Formula, Symmetry, Case, Method, Remark, Result
Mg₂ZnP₂, "P3m1, no. 156", "P monovacancy, 1a site (0, 0, 0.61), most favorable growth conditions for the defect", r²SCAN with HSE06 band edges, further charges may be stable, defect formation energy of the +3 charge state for EF at the valence band edge 0.88 eV; defect formation energy of the +2 charge state for EF at the valence band edge 0.98 eV; defect formation energy of the +1 charge state for EF at the valence band edge 1.25 eV; defect formation energy of the 0 charge state for EF at the valence band edge 2.47 eV; defect formation energy of the -1 charge state for EF at the valence band edge 3.79 eV
Ga₃Al₂P₃S₃, "Pmm2, no. 25", "interstitial H, in the growth regime where the defect forms most readily", r²SCAN with HSE06 band edges, -, defect formation energy of the +1 charge state for EF at the valence band edge -0.30 eV; defect formation energy of the -1 charge state for EF at the valence band edge 3.29 eV
cinnabar-type mercury(II) telluride, -, "Hg-on-Te antisite defect, in the growth regime where the defect forms most readily", r²SCAN+rVV10 with HSE06 band edges, -, defect formation energy of the 0 charge state for EF at the valence band edge 0.81 eV; defect formation energy of the -1 charge state for EF at the valence band edge 1.68 eV; defect formation energy of the -2 charge state for EF at the valence band edge 2.32 eV; defect formation energy of the -3 charge state for EF at the valence band edge 3.61 eV; defect formation energy of the -4 charge state for EF at the valence band edge 4.58 eV
Y₂(CO₃)₃ (diyttrium tricarbonate), "I2₁3, no. 199", "O monovacancy, Wyckoff site 12b, x = 0.48, y = 0, z = 0.25, growth conditions minimizing the defect formation energy", r²SCAN with HSE06 band edges, -, defect formation energy of the +2 charge state for EF at the valence band edge -3.87 eV; defect formation energy of the +1 charge state for EF at the valence band edge -0.99 eV; defect formation energy of the 0 charge state for EF at the valence band edge 2.29 eV; defect formation energy of the -1 charge state for EF at the valence band edge 8.69 eV; defect formation energy of the -2 charge state for EF at the valence band edge 15.68 eV
chalcopyrite InAlAs₂, "I4̄2d, no. 122", "As-on-In antisite defect, in the growth regime where the defect forms most readily", r²SCAN+rVV10 with HSE06 band edges, -, defect formation energy of the +2 charge state for EF at the valence band edge 0.36 eV; defect formation energy of the +1 charge state for EF at the valence band edge 0.64 eV; defect formation energy of the 0 charge state for EF at the valence band edge 1.36 eV; defect formation energy of the -1 charge state for EF at the valence band edge 3.21 eV; defect formation energy of the -2 charge state for EF at the valence band edge 5.17 eV
BaPt₂S₃, "P4₁2₁2, no. 92", "K atom occupying a Ba lattice site, in the growth regime where the defect forms most readily", r²SCAN with HSE06 band edges, -, defect formation energy of the 0 charge state for EF at the valence band edge 0.94 eV; defect formation energy of the -1 charge state for EF at the valence band edge 1.00 eV
Cs(NH3)NH2, Pnma, "interstitial Li, in equilibrium with the phases into which the crystal would decompose", r²SCAN with HSE06 band edges, -, defect formation energy of the +1 charge state for EF at the valence band edge -1.60 eV; defect formation energy of the 0 charge state for EF at the valence band edge 2.20 eV
Ba₂CaAl₂As₄, "C2/m, no. 12", "interstitial H, in the growth regime where the defect forms most readily", r²SCAN+rVV10 with HSE06 band edges, -, defect formation energy of the +1 charge state for EF at the valence band edge 0.68 eV; defect formation energy of the -1 charge state for EF at the valence band edge 1.84 eV
LiNbO3-type zinc metatitanate, -, "Ti monovacancy, in the growth regime where the defect forms most readily", r²SCAN with HSE06 band edges, -, defect formation energy of the +3 charge state for EF at the valence band edge 3.31 eV; defect formation energy of the +1 charge state for EF at the valence band edge 4.15 eV; defect formation energy of the 0 charge state for EF at the valence band edge 5.73 eV; defect formation energy of the -1 charge state for EF at the valence band edge 7.71 eV; defect formation energy of the -2 charge state for EF at the valence band edge 9.53 eV; defect formation energy of the -3 charge state for EF at the valence band edge 10.65 eV
Ba₂GeO₄ (dibarium germanate), "P2₁/c, no. 14", "Fe atom occupying a Ge lattice site, in the growth regime where the defect forms most readily", r²SCAN with HSE06 band edges, further charges may be stable, defect formation energy of the +2 charge state for EF at the valence band edge -3.16 eV; defect formation energy of the +1 charge state for EF at the valence band edge -1.96 eV; defect formation energy of the -1 charge state for EF at the valence band edge 2.83 eV; defect formation energy of the -2 charge state for EF at the valence band edge 8.14 eV
15R-ZnS, R3m, "In on Zn's site, site 3a at 0 0 0.4, in the growth that favours it most", r²SCAN with HSE06 band edges, -, defect formation energy of the +1 charge state for EF at the valence band edge -1.49 eV; defect formation energy of the -1 charge state for EF at the valence band edge 4.61 eV
Cd₂GeSiP₄, "I4̄, no. 82", "Si monovacancy, in the growth regime where the defect forms most readily", r²SCAN with HSE06 band edges, -, defect formation energy of the +3 charge state for EF at the valence band edge 1.67 eV; defect formation energy of the +2 charge state for EF at the valence band edge 1.02 eV; defect formation energy of the +1 charge state for EF at the valence band edge 1.31 eV; defect formation energy of the 0 charge state for EF at the valence band edge 1.75 eV; defect formation energy of the -1 charge state for EF at the valence band edge 3.32 eV; defect formation energy of the -2 charge state for EF at the valence band edge 4.94 eV
Ga₃AlN₄, "Pm, no. 6", "O atom occupying a N lattice site, Wyckoff site 1b, x = 0.87, y = 0.5, z = 0.16, growth conditions minimizing the defect formation energy", r²SCAN with HSE06 band edges, -, defect formation energy of the +1 charge state for EF at the valence band edge -1.51 eV; defect formation energy of the 0 charge state for EF at the valence band edge 2.17 eV; defect formation energy of the -1 charge state for EF at the valence band edge 6.41 eV
Ca₄TiN₄, "P1̄, no. 2", "Sm atom occupying a Ca lattice site, 2i site at (0.27, 0.52, 0.93), under the growth conditions most favorable for the defect", r²SCAN with HSE06 band edges, -, defect formation energy of the +1 charge state for EF at the valence band edge -1.73 eV; defect formation energy of the 0 charge state for EF at the valence band edge 0.60 eV; defect formation energy of the -1 charge state for EF at the valence band edge 3.88 eV
AgBiCr₂O₈, "I4̄, no. 82", "Sr atom occupying an Ag lattice site, host decomposition products as atomic reservoirs", r²SCAN with HSE06 band edges, "further charges may be stable; By its imaginary polar vibration the perfect crystal would distort at 0 K, and these numbers are for the undistorted form", defect formation energy of the +1 charge state for EF at the valence band edge -1.49 eV
Rb₂K₂OI₂, "I4/mmm, no. 139", "Te atom occupying an I lattice site, in the growth regime where the defect forms most readily", r²SCAN+rVV10 with HSE06 band edges, further charges may be stable, defect formation energy of the 0 charge state for EF at the valence band edge 0.66 eV; defect formation energy of the -1 charge state for EF at the valence band edge 1.61 eV